DFT results

Compound  Space group  System  Method  Remark  Result
orthorhombic dirubidium chromate (Rb2CrO4)  No. 62  hole-type charge carriers  HSE06+SOC  The holes are so heavy that they may hop rather than move in bands, which the calculation assumes  maximum power factor per unit relaxation time (PF/τ) at 300 K 7.7 ×10¹⁰ W/(m K² s)
WRe2N  P-6m2  -  GGA-PBEsol  -  volume per atom 12.4 Å^3/atom
orthorhombic CaMgAg  No. 62  -  r2SCAN meta-GGA  -  critical temperature for superconductivity with Coulomb parameter μ* = 0.10 0.00 K; critical temperature for superconductivity with Coulomb parameter μ* = 0.16 0.00 K
(ZrO2)0.405(Al2O3)0.156(TiO2)0.243(SiO2)0.197 glass  -  -  r2SCAN+rVV10  a learned potential made the glass  vibrational specific heat (harmonic, T = 500 K) 0.729 J/g·K; vibrational specific heat (harmonic, T = 600 K) 0.761 J/g·K
BaPd3Ag2  P6/mmm  -  r2SCAN meta-GGA  -  Ba 5p electron count per atom (filled states) 6.0; mean energy of the filled barium 5p states measured from the Fermi level -13.36 eV; Pd 4d electron count per atom (filled states) 9.5; mean energy of the filled palladium 4d states measured from the Fermi level -2.05 eV; Ag 4d electron count per atom (filled states) 9.8; mean energy of the filled silver 4d states measured from the Fermi level -4.63 eV
PtAgAu  C2/m  -  r2SCAN meta-GGA  -  Pt 5d electron count per atom (filled states) 9.2; mean energy of the filled platinum 5d states measured from the Fermi level -2.53 eV; Ag 4d electron count per atom (filled states) 9.8; mean energy of the filled silver 4d states measured from the Fermi level -4.44 eV; Au 5d electron count per atom (filled states) 9.7; mean energy of the filled gold 5d states measured from the Fermi level -4.27 eV
Sr3P2O8(0001) [R-3m]/Si(110) [Fd-3m], lattice match 2  -  -  r2SCAN+rVV10  -  ideal work of separation 0.272 J m⁻²; d_min (film–substrate) 3.28 Å; dipole potential step across the interface -0.906 eV
Fe7Co5PtNi  P4mm  at 20 GPa  GGA-PBEsol  -  magnetic moment 1.98 μ_B/atom
hexagonal Sc3FeAl3Sn2  No. 189  -  r2SCAN+SOC  -  local orbital moment on Sc for spin quantisation along the c axis -0.004 μ_B; orbital moment μL of Sc for b-axis magnetisation -0.002 μ_B
GeSiO4  I-4  at 600 K  r2SCAN meta-GGA  -  lattice thermal conductivity 4.2 W/m-K; isotopically pure lattice thermal conductivity 4.2 W/m-K; polycrystalline lattice thermal conductivity (100 nm grain size) 3.9 W/m-K; thermal diffusivity of the lattice 1.8 mm²/s; isochoric volumetric heat capacity 2.33 MJ/(m³ K); heat-capacity-weighted anharmonic phonon linewidth as a percentage of frequency 4.5
trigonal CeFeI6  No. 162  -  r2SCAN+U+rVV10  -  formation energy -0.95 eV per atom
CrB-type YSi  Cmcm  -  r2SCAN meta-GGA  -  d_max from Si to its first coordination shell 2.497 Å
Zr2Pd3In  P-3m1  -  r2SCAN meta-GGA  metallic, and in good metals electrons carry most of the heat  K/G 3.91; longitudinal acoustic velocity 4.48 km/s; transverse sound velocity 1.96 km/s; average sound velocity 2.21 km/s; T_Debye 250 K; glass limit of κ_lat 0.67 W/m-K
1L-ZrS3/HfN(100) interface  -  -  r2SCAN+rVV10  the sheet didn't stay whole  unrelaxed work of separation W_sep 4.63 J m⁻²; vertical separation dz at the interface 2.52 Å; contact work function 2.31 eV; E_vac(with sheet) − E_vac(without sheet) 2.49 eV
Ba2Pt6GaSn  C2/m  -  r2SCAN meta-GGA  -  shear modulus G 33.9 GPa; elastic modulus (E) 91.1 GPa; Poisson's ratio 0.34; volumetric mass density 11.8 g/cm³; K 95.0 GPa; universal elastic anisotropy index 0.20
CaNbIr  P4/nmm  -  r2SCAN meta-GGA  -  11 component of the elastic stiffness tensor in Voigt notation 172 GPa; 12 component of the elastic stiffness tensor in Voigt notation 83.0 GPa; 13 component of the elastic stiffness tensor in Voigt notation 59.9 GPa; 33 component of the elastic stiffness tensor in Voigt notation 94.7 GPa; 44 component of the elastic stiffness tensor in Voigt notation 28.7 GPa; 66 component of the elastic stiffness tensor in Voigt notation 45.8 GPa
Y9Al3N2  P-3m1  -  r2SCAN meta-GGA  -  magnetisation μ0M 0.043 T; spin polarization P at the Fermi energy 23 %
orthorhombic-I HfO2  Pbca  (121) surface, ending in O over 4 O  r2SCAN meta-GGA  -  occupied surface-state energy relative to the VBM 0.52 eV; scalar surface stress ½ Tr f (positive if tensile) 3.9 N/m
orthorhombic BaCu2O3  No. 65  evaluated at temperature T = 600 K  r2SCAN meta-GGA  -  100 × F_cubic/F_harmonic at classical thermal displacements 30; four-phonon percentage of the total scattering rate of heat-carrying phonons 13; 100 × κC/(κP + κC) 10
hexagonal SrLaPd4In2  No. 187  -  r2SCAN meta-GGA  -  color coordinate L* 73; color coordinate a* 8; yellowness (b*) 5; C*ab 9
rhombohedral Sr2CaPd2Pt7  No. 166  -  r2SCAN meta-GGA  -  real part of the dielectric constant at a wavelength of 633 nm -10; imaginary permittivity ε″ at 633 nm 22
hexagonal LaPtP  No. 194  -  r2SCAN meta-GGA  -  K0 122 GPa
Ni3P(110) [I-4]/Ca4Al6O13(100) [I-43m]  -  -  r2SCAN+rVV10  this method failed a lab check: work of separation  ideal work of separation 0.90 J m⁻²
hexagonal Ba3CoN3  No. 176  -  r2SCAN meta-GGA  -  K/G 1.87; longitudinal acoustic velocity 3.36 km/s; transverse sound velocity 1.88 km/s; average sound velocity 2.09 km/s; T_Debye 220 K; glass limit of κ_lat 0.49 W/m-K
tetragonal Cs2TiBr4  No. 139  -  r2SCAN+U+rVV10  -  formation energy relative to the convex hull 17 meV atom⁻¹; volumetric mass density 4.09 g/cm³
triclinic BiZn2VO6  No. 2  point defect Li_Zn, site multiplicity 2, Wyckoff letter i, coordinates 0.28, 0.39, 0.67  r2SCAN with HSE06 band edges  -  (0/-) defect level above the top of the valence band 0.97 eV; (0/-) defect level below the bottom of the conduction band 3.07 eV
monoclinic Ag2CuNpO6  No. 12  -  r2SCAN+U  -  Np 5f electron count per atom (filled states) 3.6; mean energy of the filled neptunium 5f states measured from the Fermi level -2.75 eV; O 2p electron count per atom (filled states) 4.6; mean energy of the filled oxygen 2p states measured from the Fermi level -3.42 eV
orthorhombic ZrSn  No. 62  -  r2SCAN meta-GGA  -  volume per atom 23.0 Å^3/atom
rhombohedral SrLaSbTe  No. 160  point defect Va_La, in the growth limit that most favours this defect  r2SCAN+rVV10 with HSE06 band edges  further charges may be stable  ΔEf(q = +3) with the Fermi energy at the VBM 2.33 eV; ΔEf(q = +2) with the Fermi energy at the VBM 2.27 eV; ΔEf(q = +1) with the Fermi energy at the VBM 2.44 eV; ΔEf(q = -1) with the Fermi energy at the VBM 3.76 eV; ΔEf(q = -2) with the Fermi energy at the VBM 4.27 eV; ΔEf(q = -3) with the Fermi energy at the VBM 4.82 eV
tetragonal Ag2GaAlTe4  No. 82  point defect Ag_Ga  HSE06 hybrid DFT  -  (-/2-) defect level above the top of the valence band 0.71 eV; (-/2-) defect level below the bottom of the conduction band 0.93 eV
ZrB2(11-20) [P6/mmm] contact to PbSb2O6(10-12) [P-31m]  -  -  r2SCAN+rVV10 with HSE06 band edges  this method failed a lab check: a barrier's change between two metals on one substrate  electron Schottky barrier 0.68 eV; hole Schottky barrier 2.53 eV
orthorhombic CSi4  No. 44  -  r2SCAN meta-GGA  -  near-Fermi-level density of states (DOS, window half-width ≈ 0.4 eV) 0.053 states/eV per atom